| compound | symmetry | method | remark | result |
|---|---|---|---|---|
| Sc2La2O5 | Pnma, No. 62 | DFT-r2SCAN | - | unit-cell volume 530.3 Å³; number of formula units Z 4; volume per atom 14.73 Å³ |
| alpha-cristobalite SiO2 | P41212 | revPBE+D3(BJ) | - | unit-cell volume (12 atoms) 154.8 Å³ |
| Sc3SbTe2 | Immm, No. 71 | r2SCAN+rVV10 | - | unit-cell volume 302.3 Å³; number of atoms in the cell 12 |
| GaFeMo | I4mm, No. 107 | DFT-HSE06 | doubtful | unit-cell volume 77.07 Å³; number of atoms in the cell 6 |
| Pt3PdGeSi3 | Pm | DFT-PBEsol | - | unit-cell volume 121.0 Å³; number of atoms in the cell 8 |
| HfZrO4 | P2_12_12, No. 18 | DFT-PBE | - | unit-cell volume 150.9 Å³; number of formula units Z 2 |
| Ru3AgNi2Pt2 | I4mm, No. 107 | DFT-PBEsol | doubtful: it relaxed to a cell whose proportions differ from the given one's by over 8% | unit-cell volume (Z = 2) 214.7 Å³ |
| Y3Np2O10 | C2/m | DFT-r2SCAN | - | unit-cell volume (Z = 2) 376.8 Å³ |
| GaIn3As3Sb | R3m, No. 160 | DFT-PBEsol | - | unit-cell volume (hexagonal axes) 678.9 Å³; number of formula units Z 3 |
| Ac2CdO4 | I4/mmm, No. 139 | DFT-r2SCAN | - | unit-cell volume (Z = 2) 236.4 Å³ |
| SnSc3 | Pm-3n, No. 223 | DFT-r2SCAN | - | unit-cell volume 183.3 Å³; number of formula units Z 2 |
| Ti3Ni20Si6 | Fm-3m | DFT-r2SCAN | - | unit-cell volume 1347 Å³; number of formula units Z 4; volume per atom 11.61 Å³ |
| NiK2Br4 | I4/mmm, No. 139 | AM05 | doubtful | unit-cell volume (14 atoms) 415.2 Å³ |
| In7Ge3 | P-3m1, No. 164 | DFT-PBEsol | - | unit-cell volume (80 atoms) 2067 Å³ |
| Ta2HfC3 | Immm, No. 71 | DFT-r2SCAN | - | unit-cell volume 138.0 Å³; number of atoms in the cell 12 |
| MgSrH2F2 | Cmc2_1, No. 36 | r2SCAN+rVV10 | - | unit-cell volume (24 atoms) 308.6 Å³; volume per atom 12.86 Å³ |
| AlGaSc | P-6m2, No. 187 | DFT-r2SCAN | - | unit-cell volume (3 atoms) 53.19 Å³ |
| BiF3 | Pm-3m | PET-MAD-S 1.6 (machine-learned potential) | - | unit-cell volume 93.28 Å³; number of formula units Z 1 |
| PdCo2Si6 | Immm, No. 71 | PW91 | - | unit-cell volume 254.0 Å³; number of atoms in the cell 18 |
| Ag3RbTe2 | C2/m, No. 12 | r2SCAN+rVV10 | - | unit-cell volume (Z = 4) 673.4 Å³; volume per atom 28.06 Å³ |
| K3AuGe4 | Pmmn | DFT-PBEsol | - | unit-cell volume 475.1 Å³; number of formula units Z 2; volume per atom 29.70 Å³ |
| Mg2SiGeO6 | R3, No. 146 | DFT-PBE | - | unit-cell volume (hexagonal axes, 30 atoms) 287.3 Å³; volume per atom 9.575 Å³ |
| Cd3ZnTe4 | P-43m, No. 215 | DFT-PBEsol | - | unit-cell volume 258.0 Å³; number of formula units Z 1 |
| PtPdCa2N2 | Pmmm, No. 47 | mBEEF | - | unit-cell volume (6 atoms) 102.1 Å³; volume per atom 17.01 Å³ |